First-principles data

When SrYAgCl6 (space group P-31c) is calculated with r²SCAN+rVV10, the zz component of the Y electric-field-gradient tensor in its principal axis system is -0.36 ×10²¹ V/m², the ηQ(Y) is 0.00, the zz component of the Cl electric-field-gradient tensor in its principal axis system is -4.85 ×10²¹ V/m², the ηQ(Cl) is 0.46, the absolute value of the nuclear quadrupole coupling constant of chlorine is 9.58 MHz and the max. NQR freq. (Cl) is 4.96 MHz. We ran r²SCAN+rVV10 on Na3Li3CdI8 (space group R-3m) and found that its zz component of the Na electric-field-gradient tensor in its principal axis system is -0.106 ×10²¹ V/m², its ηQ(Na) is 0.40, its absolute value of the nuclear quadrupole coupling constant of sodium is 0.268 MHz, its max. NQR freq. (Na) is 0.137 MHz, its zz component of the Li electric-field-gradient tensor in its principal axis system is 0.00 ×10²¹ V/m² and its zz component of the Cd electric-field-gradient tensor in its principal axis system is 0.58 ×10²¹ V/m². We ran r²SCAN+rVV10 on AsBa2PSn (space group P21/m, monoclinic) and found that its zz component of the Sn electric-field-gradient tensor in its principal axis system is -14.8 ×10²¹ V/m², its ηQ(Sn) is 0.40, its zz component of the As electric-field-gradient tensor in its principal axis system is 19.2 ×10²¹ V/m², its ηQ(As) is 0.25, its absolute value of the nuclear quadrupole coupling constant of arsenic is 145 MHz and its max. NQR freq. (As) is 73.1 MHz. When Al3Hf3Rh2 (space group P-62m, hexagonal) is calculated with r2SCAN, the zz component of the Al electric-field-gradient tensor in its principal axis system is -2.05 ×10²¹ V/m², the ηQ(Al) is 0.70, the absolute value of the nuclear quadrupole coupling constant of aluminum is 7.27 MHz and the max. NQR freq. (Al) is 2.02 MHz. When Al5Pd2 (space group C2/c, monoclinic) is calculated with r2SCAN, the zz component of the Pd electric-field-gradient tensor in its principal axis system is 1.95 ×10²¹ V/m², the ηQ(Pd) is 0.96, the absolute value of the nuclear quadrupole coupling constant of palladium is 31.1 MHz and the max. NQR freq. (Pd) is 8.29 MHz. We ran r2SCAN on In9La2Y (space group P4/mmm, tetragonal) and found that its zz component of the La electric-field-gradient tensor in its principal axis system is 1.39 ×10²¹ V/m², its ηQ(La) is 0.00, its absolute value of the nuclear quadrupole coupling constant of lanthanum is 6.95 MHz, its max. NQR freq. (La) is 1.49 MHz, its zz component of the Y electric-field-gradient tensor in its principal axis system is -1.72 ×10²¹ V/m² and its ηQ(Y) is 0.00. When BiPd2Se3 (space group P-3m1, trigonal) is calculated with r2SCAN, the zz component of the Bi electric-field-gradient tensor in its principal axis system is -1.40 ×10²¹ V/m², the ηQ(Bi) is 0.00, the absolute value of the nuclear quadrupole coupling constant of bismuth is 14.2 MHz, the max. NQR freq. (Bi) is 2.37 MHz, the zz component of the Se electric-field-gradient tensor in its principal axis system is -6.35 ×10²¹ V/m² and the ηQ(Se) is 0.27. When CNTi6 (space group P-31c, trigonal) is calculated with r2SCAN, the zz component of the Ti electric-field-gradient tensor in its principal axis system is -6.80 ×10²¹ V/m², the ηQ(Ti) is 0.23, the absolute value of the nuclear quadrupole coupling constant of titanium is 40.6 MHz, the max. NQR freq. (Ti) is 8.66 MHz, the zz component of the C electric-field-gradient tensor in its principal axis system is -0.19 ×10²¹ V/m² and the ηQ(C) is 0.00. We ran r²SCAN+rVV10 on C12H20N14Ni (space group P-1, triclinic) and found that its zz component of the Ni electric-field-gradient tensor in its principal axis system is 4.88 ×10²¹ V/m², its ηQ(Ni) is 0.29, its absolute value of the nuclear quadrupole coupling constant of nickel is 19.1 MHz and its max. NQR freq. (Ni) is 9.69 MHz. When garnet-type Ge3O12Sc2Sr3 is calculated with r2SCAN, the zz component of the O electric-field-gradient tensor in its principal axis system is 9.79 ×10²¹ V/m², the ηQ(O) is 0.16, the absolute value of the nuclear quadrupole coupling constant of oxygen is 6.06 MHz and the max. NQR freq. (O) is 1.81 MHz. When FeHfIr (space group Imma, orthorhombic) is calculated with r2SCAN, the zz component of the Fe electric-field-gradient tensor in its principal axis system is -4.81 ×10²¹ V/m². We ran r2SCAN on Al3Au2CuHf3 (space group P-62m, hexagonal) and found that its zz component of the Al electric-field-gradient tensor in its principal axis system is -0.94 ×10²¹ V/m², its ηQ(Al) is 0.32, its absolute value of the nuclear quadrupole coupling constant of aluminum is 3.34 MHz and its max. NQR freq. (Al) is 0.984 MHz. When MnO3Sc (space group P21/c, monoclinic) is calculated with r²SCAN+U, the zz component of the Sc electric-field-gradient tensor in its principal axis system is 4.66 ×10²¹ V/m², the ηQ(Sc) is 0.78, the absolute value of the nuclear quadrupole coupling constant of scandium is 24.8 MHz and the max. NQR freq. (Sc) is 4.96 MHz. When Pt5Sn2Y (space group Immm, orthorhombic) is calculated with r2SCAN, the zz component of the Y electric-field-gradient tensor in its principal axis system is 7.85 ×10²¹ V/m², the ηQ(Y) is 0.70, the zz component of the Sn electric-field-gradient tensor in its principal axis system is -20.6 ×10²¹ V/m² and the ηQ(Sn) is 0.03. When Cl6Cs2NaP (space group Fm-3m, cubic) is calculated with r²SCAN+rVV10, the zz component of the Cs electric-field-gradient tensor in its principal axis system is 0.00 ×10²¹ V/m², the zz component of the Na electric-field-gradient tensor in its principal axis system is 0.00 ×10²¹ V/m², the zz component of the P electric-field-gradient tensor in its principal axis system is 0.00 ×10²¹ V/m², the zz component of the Cl electric-field-gradient tensor in its principal axis system is 15.2 ×10²¹ V/m², the ηQ(Cl) is 0.00 and the absolute value of the nuclear quadrupole coupling constant of chlorine is 30.1 MHz. When Ga2Sn4Sr3 (space group C2/m, monoclinic) is calculated with r2SCAN, the zz component of the Ga electric-field-gradient tensor in its principal axis system is 4.52 ×10²¹ V/m², the ηQ(Ga) is 0.82, the absolute value of the nuclear quadrupole coupling constant of gallium is 18.7 MHz and the max. NQR freq. (Ga) is 10.3 MHz. We ran r2SCAN on AsNTi3 (space group Cmcm, orthorhombic) and found that its zz component of the As electric-field-gradient tensor in its principal axis system is -2.77 ×10²¹ V/m², its ηQ(As) is 0.68, its absolute value of the nuclear quadrupole coupling constant of arsenic is 20.8 MHz, its max. NQR freq. (As) is 11.2 MHz, its zz component of the N electric-field-gradient tensor in its principal axis system is -1.45 ×10²¹ V/m² and its ηQ(N) is 0.84. When Br6HgRbRu (space group P312, trigonal) is calculated with r²SCAN+rVV10, the zz component of the Br electric-field-gradient tensor in its principal axis system is -29.8 ×10²¹ V/m², the ηQ(Br) is 0.88, the absolute value of the nuclear quadrupole coupling constant of bromine is 223 MHz and the max. NQR freq. (Br) is 125 MHz. When AgF6HSr (space group P-1, triclinic) is calculated with r2SCAN, the zz component of the H electric-field-gradient tensor in its principal axis system is 0.74 ×10²¹ V/m², the ηQ(H) is 0.08, the absolute value of the nuclear quadrupole coupling constant of hydrogen is 0.051 MHz and the max. NQR freq. (H) is 0.039 MHz. We ran r²SCAN+U on CaCu2O4Sr (space group I4/mmm, tetragonal) and found that its zz component of the O electric-field-gradient tensor in its principal axis system is 12.0 ×10²¹ V/m², its ηQ(O) is 0.52, its absolute value of the nuclear quadrupole coupling constant of oxygen is 7.43 MHz and its max. NQR freq. (O) is 2.13 MHz. When Ni4RhZn5 (space group P4/mmm, tetragonal) is calculated with r2SCAN, the zz component of the Rh electric-field-gradient tensor in its principal axis system is 2.06 ×10²¹ V/m² and the ηQ(Rh) is 0.00. We ran r2SCAN on F6RhSr (space group Fm-3m, cubic) and found that its zz component of the F electric-field-gradient tensor in its principal axis system is 18.4 ×10²¹ V/m² and its ηQ(F) is 0.00. We ran r²SCAN+rVV10 on Br6NaRbZr (space group P-31c, trigonal) and found that its zz component of the Br electric-field-gradient tensor in its principal axis system is 14.4 ×10²¹ V/m², its ηQ(Br) is 0.10, its absolute value of the nuclear quadrupole coupling constant of bromine is 108 MHz and its max. NQR freq. (Br) is 53.8 MHz. When BiCl6Er (space group C2, monoclinic) is calculated with r²SCAN+rVV10, the zz component of the Bi electric-field-gradient tensor in its principal axis system is 3.80 ×10²¹ V/m², the ηQ(Bi) is 0.42, the absolute value of the nuclear quadrupole coupling constant of bismuth is 38.7 MHz and the max. NQR freq. (Bi) is 6.37 MHz.